Simulation summary

Compound; Symmetry; Functional; Result
calcium chromium oxide (Ca6Cr5O15); P1; PBE+U; "cell volume V 320.1 Å³; number of atoms in the cell 26; volume per atom 12.31 Å³"
bismuth indate (BiInO3); R3c; r²SCAN; cell volume V (hexagonal axes, 30 atoms) 435.3 Å³